Simulation summary

Al2GeSe in I-42d, No. 122 / HSE06+D3 / cell volume (16 atoms) 366.7 Å³ / volume per atom 22.92 Å³
Cu2C3N3H5I2 in P-1, No. 2 / r2SCAN+rVV10 / unit cell volume 432.9 Å³ / number of atoms in the cell 30
Ba5In4S7Te4 in Imm2, No. 44 / DFT-r2SCAN / cell volume (40 atoms) 1294 Å³
AlMg3Sr4 in P4/mmm, No. 123 / DFT-r2SCAN / conventional cell volume 282.2 Å³ / number of atoms in the cell 8 / volume per atom 35.27 Å³